1. ScHf2As in Cmcm: LDA DOS near E_F (about ±0.4 eV) 0.826 states/eV per atom
2. orthorhombic Pd2RhGe in Fmmm: r2SCAN shear modulus 57.9 GPa, modulus of elasticity in tension 157 GPa, ν 0.36, ρ 11.1 g cm⁻³, bulk modulus of elasticity 184 GPa, universal anisotropy 0.06
3. TaON(100) (P21/c) contacted by MoO2(100) (P42/mnm): r²SCAN+rVV10 with HSE06 band edges (remark: this method failed a lab check: a barrier's change between two metals on one substrate) n-type Schottky barrier height 1.13 eV, p-type Schottky barrier height 1.95 eV
4. monoclinic Cs4MoF7 in C2/m: r²SCAN+U mean-field ordering temperature 74 K, Weiss temperature θ_W -74 K, magnon band width 13 meV, max. magnon speed 8.1 km s⁻¹
5. Cs2ReBr5F in I4mm: r²SCAN+rVV10 hull distance 32 meV atom⁻¹, cohesive energy E_c 3.49 eV per atom, ρ 4.94 g cm⁻³, formation energy with SOC -1.495 eV per atom
6. tetragonal TiNbSi2Sb2 in P4mm: r2SCAN volume-normalised absorption cross-section of a small spherical particle in water over 400–700 nm 7.0 μm²/μm³, volume-normalised absorption cross-section of a small spherical particle in water over 700–1350 nm 3.7 μm²/μm³
7. PbTe(110) (Fm-3m) on Pr2O3(110) (Ia-3): r²SCAN+rVV10 work of separation W_sep 0.633 J/m2, minimum distance across the interface d_min 2.20 Å, interfacial dipole shift 1.51 eV
8. tetragonal Pd2AuSn in P4/mmm, Vac(Sn)⁰, 32-atom host supercell, chemical potentials taken from the elemental phases: PET-OMat-S (machine-learned potential) energy of formation 1.10 eV
9. rhombohedral CaGeF6 in R-3: r2SCAN Ge quadrupolar coupling magnitude 1.45 MHz, max. NQR freq. (Ge) 0.242 MHz, F-site V_zz 14.1 ×10²¹ V/m², F quadrupolar asymmetry parameter η_Q 0.07
10. Cs4ZnGe2O7 in P-1: r2SCAN Zn-site V_zz 18.7 ×10²¹ V/m², Zn quadrupolar asymmetry parameter η_Q 0.11, Zn quadrupolar coupling magnitude 55.1 MHz, max. NQR freq. (Zn) 16.5 MHz, Ge-site V_zz -10.1 ×10²¹ V/m², Ge quadrupolar asymmetry parameter η_Q 0.66
11. hexacelsian (BaAl2Si2O8) in P-3: r²SCAN + SOC spin splitting ΔE_VB 0.00 meV, valence-band spin-splitting constant 0.00 eV Å, spin splitting Δ_CB 0.00 meV, spin-splitting coefficient α for conduction electrons 0.00 eV Å
12. MnHf2S4 in C2/m: r2SCAN net magnetization 0.00 Bohr magnetons per atom
13. monoclinic Co7Ni2Ir in C2/m: r2SCAN magnitude of the Co spin magnetic moment with spin-orbit coupling 2.00 μB, magnitude of the Ni spin magnetic moment with spin-orbit coupling 0.78 μB, magnitude of the Ir spin magnetic moment with spin-orbit coupling 0.66 μB, total spin mag. moment incl. SO coupling 15.23 μB per formula unit
14. monoclinic Ge(TeO3)2 in P21/c, (011)-oriented surface: r2SCAN surface ionisation energy 6.74 eV
15. rhombohedral ZnPtO3 in R-3: r2SCAN Zn 3d electron count per atom (filled states) 9.9, normalized first moment of the occupied Zn 3d projected density of states about the VBM -5.14 eV, Pt 5d electron count per atom (filled states) 7.6, normalized first moment of the occupied Pt 5d projected density of states about the VBM -3.67 eV, O 2p electron count per atom (filled states) 5.0, normalized first moment of the occupied O 2p projected density of states about the VBM -3.97 eV
16. orthorhombic Ba2In in Pnma, (001)-oriented surface, terminated by Ba over In: r2SCAN surface energy 0.42 J/m2
17. rhombohedral P4Se3 in R3m: rev-vdW-DF2 net magnetization 0.00 Bohr magnetons per atom
18. orthorhombic V3Mo2B6 in Cmmm: r2SCAN real part of the relative permittivity at 633 nm -1.6, imaginary part of the dielectric function at 633 nm 19
19. rhombohedral CdIn4P4Se in R3m: r²SCAN+rVV10 Cd–P nearest-neighbor distance 2.50 Å, In–P nearest-neighbor distance 2.54 Å, In–Se nearest-neighbor distance 2.61 Å
20. orthorhombic MoPd4Au in Pmmm: r2SCAN heat of formation -0.09 eV per atom
21. Ni4Zn2GaGe in P4/mmm: r2SCAN K_0 176 GPa
22. cubic Ag7PS6 in P213, (100)-oriented surface, terminated by AgS (out of Ag2S) over Ag (out of Ag2S), Ag, Ag, 4 S, Ag, S, Ag, Ag, 2 P, Ag, Ag, S, Ag, 4 S, Ag, Ag, Ag2S and Ag2S: r2SCAN surface energy 0.37 J/m2
23. monolayer BiOBr on TiN(100): r²SCAN+rVV10 unrelaxed W_sep 0.556 J/m2, monolayer–substrate separation 3.067 Å, work function Φ of the contact 2.807 eV, VL shift on addition of the two-dimensional layer 1.302 eV
24. tetragonal ErB2C2 in P4/mbm: r2SCAN lattice vibrational free energy at 50 K 109 meV atom⁻¹, lattice vibrational free energy at 100 K 108 meV atom⁻¹, lattice vibrational free energy at 200 K 102 meV atom⁻¹, lattice vibrational free energy at 298 K 90 meV atom⁻¹, lattice vibrational free energy at 600 K 27 meV atom⁻¹, lattice vibrational free energy at 1000 K -105 meV atom⁻¹